When a sulfur-on-nitrogen substitution (site 1 of 2) in scandium gallium nitride (Sc4GaN3) [#194] (x_S = 16.7%) is calculated with PBEsol, the electronic density of states near the Fermi level (within about 0.4 eV) is 0.324 states/eV per atom. We ran PBEsol on Ag2Au [P-3m1] and found that its electronic density of states near the Fermi level (within about 0.4 eV) is 0.264 states/eV per atom. We ran LAK on Mo2CoPtAl8 intermetallic [#146] and found that its electronic density of states near the Fermi level (within about 0.4 eV) is 0.303 states/eV per atom. We ran r2SCAN on tetragonal molybdenum dioxide and found that its electronic density of states near the Fermi level (within about 0.4 eV) is 0.248 states/eV per atom, its spin polarization near the Fermi level is 98.33 % and its highest spin magnetic moment among all atomic sites is 1.860 μ_B. When a zirconium-on-titanium substitution in titanium palladium telluride (TiPdTe4) [#164] (substituted fraction x = 1/4) is calculated with vdW-DF2, the electronic density of states near the Fermi level (within about 0.4 eV) is 0.638 states/eV per atom. We ran PBEsol on a platinum-on-palladium substitution in A15 Ti3Pd (substituted fraction x = 1/8) and found that its electronic density of states near the Fermi level (within about 0.4 eV) is 1.301 states/eV per atom. When a neutral vacant calcium site (8-fold site) in Ca5Ga2Al intermetallic [#69] (32-atom simulation cell) is calculated with HISS, the electronic density of states near the Fermi level (within about 0.4 eV) is 0.536 states/eV per atom. We ran MGGAC on Zr2WGe2 [P4/mbm] and found that its electronic density of states near the Fermi level (within about 0.4 eV) is 0.320 states/eV per atom. When Ni2AlIn [Pmma] (+1.2% shear strain between [010] and [100]) is calculated with HSE06, the electronic density of states near the Fermi level (within about 0.4 eV) is 0.323 states/eV per atom, the energy relative to the unstrained structure is 0.341 meV atom⁻¹ and the σ_shear is 0.578 GPa. We ran HSE06 on CuAl2-type Ta2Ni [#140] and found that its electronic density of states near the Fermi level (within about 0.4 eV) is 0.664 states/eV per atom, its GH is 96.95 GPa, its modulus of elasticity (Hill average) is 255.4 GPa, its second-order elastic constant C11 is 351.2 GPa, its second-order elastic constant C12 is 212.8 GPa and its second-order elastic constant C13 is 136.2 GPa. We ran r2SCAN on BaNiZnGe2 [F222] and found that its electronic density of states near the Fermi level (within about 0.4 eV) is 0.513 states/eV per atom, its GH is 18.67 GPa, its modulus of elasticity (Hill average) is 50.22 GPa, its ν (Hill average) is 0.345, its longitudinal wave velocity of the polycrystalline aggregate is 3.463 km/s and its vt (polycrystal) is 1.684 km/s. When a cerium-on-tantalum substitution in TaPd intermetallic [#129] (substituted fraction x = 1/16) is calculated with PBEsol, the electronic density of states near the Fermi level (within about 0.4 eV) is 0.691 states/eV per atom. When a neutral niobium antisite on the tungsten site in Nb4WMo5 intermetallic [#123] (40-atom simulation cell) is calculated with r²SCAN+SOC, the electronic density of states near the Fermi level (within about 0.4 eV) is 0.597 states/eV per atom. When a platinum-on-nickel substitution in Y2NiZn intermetallic [#225] (substituted fraction x = 1/8) is calculated with TM, the electronic density of states near the Fermi level (within about 0.4 eV) is 0.713 states/eV per atom. When a gold-on-copper substitution in copper gallium oxide (Cu6GaO8) [#139] (substituted fraction x = 1/12) is calculated with HSE06, the electronic density of states near the Fermi level (within about 0.4 eV) is 0.310 states/eV per atom. We ran WC on Ba3Hf3Sb2P4 [#2] and found that its electronic density of states near the Fermi level (within about 0.4 eV) is 0.291 states/eV per atom.